Computed values

## Ge31Si (space group P-4m2, #115)
r2SCAN meta-GGA results
cell volume V (Z = 1): 727.7 Å³

## Zn3Ta8 (space group C2/m, #12)
r2SCAN meta-GGA results
cell volume V (22 atoms): 376.0 Å³
volume per atom: 17.09 Å³

## HfTeHI (space group Cm)
rVV10 results
cell volume V (8 atoms): 186.1 Å³
volume per atom: 23.26 Å³

## V2Ti3C2N3 (space group R3m, #160)
r2SCAN meta-GGA results
cell volume V (hexagonal axes): 280.4 Å³
number of atoms in the cell: 30

## Zn3Mn4Cr2N3 (space group C2/c, #15)
r2SCAN meta-GGA results
cell volume V: 569.3 Å³
number of atoms in the cell: 48

## V4As3 (space group C2/m)
r2SCAN meta-GGA results
cell volume V (Z = 4): 434.8 Å³

## Nb2TiZrN4 (space group R3m, #160)
r2SCAN meta-GGA results
cell volume V (hexagonal axes): 258.3 Å³
number of atoms in the cell: 24
volume per atom: 10.76 Å³

## CsNaY2Se4 (space group P-6m2)
GGA-PBEsol results
cell volume V: 225.5 Å³
number of formula units Z: 1

## Cu3Au-type Pt3Ti
r2SCAN meta-GGA results
cell volume V: 60.27 Å³
number of formula units Z: 1

## ScTlF4 (space group C2/c, #15)
r²SCAN+rVV10 results
cell volume V (Z = 4): 378.2 Å³

## ditantalum silicide (space group I4/mcm, #140)
OFR2 results
cell volume V: 190.2 Å³
number of atoms in the cell: 12

## Mo2S3Se (space group Cm)
PBE+D3(BJ) results
cell volume V (24 atoms): 429.3 Å³

## CuEu (space group P6_3/mmc, #194)
optPBE-vdW results
cell volume V: 219.7 Å³
number of formula units Z: 4

## Ni3PdC (space group Pm-3m)
rSCAN results
cell volume V: 53.44 Å³
number of atoms in the cell: 5

## Hf3MoC4 (space group Cmmm)
GGA-PBEsol results
cell volume V (16 atoms): 185.5 Å³
volume per atom: 11.59 Å³

## Ni3CoSi8 (space group R-3m, #166)
r2SCAN meta-GGA results
cell volume V (hexagonal axes, 36 atoms): 460.4 Å³